At the r2SCAN+rVV10 level, MgIn2Se4 (R-3m, No. 166) shows a magnetic moment of 0.00 μ_B/atom.
According to PET-MAD-S 1.6+D3(BJ) (machine-learned potential), a free-standing 2D crystal of MoSeTe (P-3m1, No. 164) (4 layers) has a cleavage energy of 0.47 J/m².
According to r2SCAN+rVV10, CsBi(SO4)2 (P-3) has a formation energy per atom of -1.70 eV atom⁻¹.
At the VASP (PBEsol) level, GaP, doped with 10^17.25 cm⁻³ Be, grown at 850 °C with anion share 0.2 shows a decimal logarithm of the hole number density per cubic centimetre of 17.22, an acceptor binding energy of 0.0392 eV and a chemical-potential supersaturation of -1.15 eV.
According to PET-OMat-S (machine-learned potential), ZrSiC2 (R3m, No. 160) has a lowest optical phonon frequency at Γ (imaginary shown as negative) of 136.8 1/cm.
At the phonons alone in r2SCAN, at 300 K level, θ-CuGa2 shows an electron MFP at room temperature from r²SCAN of 14.1 nm.
According to r2SCAN, NaCuF4 (P21/c) has a largest atomic magnetic moment of 1.14 μB, a saturation magnetisation μ_0M_s of 0.00 T and a ferromagnetic stabilization energy relative to the lowest competing magnetic order of -131 meV per magnetic atom.
At the r2SCAN+rVV10 level, K3BaSbTe (Pmma, No. 51) shows a formation energy per atom of -1.10 eV atom⁻¹.
At the PBEsol level, Sr2ClF3 (Pn-3m, No. 224) shows a volume of 19.5 Å^3/atom.
According to PBEsol, wurtzite ZnO (P63mc) (at 7.5 GPa) has a length of lattice vector a of 3.188 Å, a lattice parameter c of 5.144 Å, a volumetric mass density of 5.968 g/cm³, a mean NN distance of 1.943 Å, a shortest O nearest-neighbour distance of 1.943 Å and a maximum distance from O to its first-shell neighbors of 1.950 Å. In the lab, ZnO (P63mc) at ambient pressure shows a density of 5.66 g/cm³ (300 K). In the lab, ZnO (wurtzite, P63mc) at ambient pressure shows a = 3.249, c = 5.204 Å.
At the PBE level, K7AsTe2 (C2/m, No. 12) shows a magnetic moment of 0.00 μ_B/atom.
At the r2SCAN+rVV10 level, Li2PdBr6 (P-31m, No. 162) shows a volume of 25.2 Å^3/atom.